* W5O12F6 [P1]: r²SCAN+rVV10 cell volume V (Z = 1) 319.9 Å³
* EuSrNF [R3m]: SevenNet-0 (machine-learned potential) unit cell volume (hexagonal axes) 221.6 Å³, number of formula units Z 3
* WC-type zirconium monotelluride: rMS-RPBEl unit cell volume 47.74 Å³, number of atoms in the cell 2, volume per atom 23.87 Å³
* RbNpH2Cl8 [P-1]: r²SCAN+rVV10 cell volume V (12 atoms) 336.4 Å³, volume per atom 28.03 Å³
* AgAlGeTe4 [I-4]: r²SCAN volume of the unit cell 444.5 Å³, number of atoms in the cell 14
* Pb2AsS [R-3m]: r²SCAN+rVV10 unit-cell volume (hexagonal axes) 310.8 Å³, number of formula units Z 3
* Ca2Eu2P2O [I4/mmm]: r²SCAN unit cell volume (14 atoms) 317.2 Å³
* MgGeSi2P4 [I-4]: PET-OMat-S (machine-learned potential) unit cell volume 335.3 Å³, number of atoms in the cell 16
* AgPd5AlGa [I4mm]: PBEsol cell volume (16 atoms) 232.5 Å³
* Y3Ga5O12 garnet: PBEsol volume of the conventional unit cell 1843 Å³, number of atoms in the cell 160
* Fe7Co [I4/mmm]: PBEsol volume of the conventional unit cell 174.9 Å³, number of atoms in the cell 16
* Ga3AlPAs3 [P3m1]: r²SCAN+SOC cell volume (8 atoms) 177.2 Å³
* RhPd [I41/amd]: optPBE-vdW unit cell volume 118.3 Å³, number of atoms in the cell 8
* TaW2Ti [Imm2]: PBEsol unit cell volume (Z = 2) 129.2 Å³
* Mo3C2 [R-3c]: r²SCAN unit cell volume (hexagonal axes, 30 atoms) 350.7 Å³, volume per atom 11.69 Å³
* Sc2Al2SiO8 [Cm]: PBE conventional cell volume (26 atoms) 290.4 Å³
* ceria (cerium dioxide) [Fm-3m]: CHGNet 0.3.0 (machine-learned potential) cell volume V (12 atoms) 163.3 Å³
* Na8IrPtO8 [P4/m]: PET-OMAD-S (machine-learned potential) cell volume 237.2 Å³, number of atoms in the cell 18
* RbTe3 [C2/m]: PBEsol cell volume V 708.9 Å³, number of formula units Z 4, volume per atom 44.31 Å³
* Bi4Ga5Rh3O18 [P2]: r²SCAN unit cell volume (30 atoms) 398.4 Å³, volume per atom 13.28 Å³
* Na2CdO2 [I4/mmm]: PET-OMat-S (machine-learned potential) cell volume 160.3 Å³, number of formula units Z 2, volume per atom 16.03 Å³
* MnNi2 [Cmcm]: r²SCAN volume of the unit cell (12 atoms) 138.8 Å³
* Mg3Ag3In2 [Pmmn]: r²SCAN unit cell volume 311.4 Å³, number of atoms in the cell 16
* Y2CI2 [R-3m]: r²SCAN+rVV10 conventional cell volume (hexagonal axes) 404.2 Å³, number of formula units Z 3, volume per atom 26.95 Å³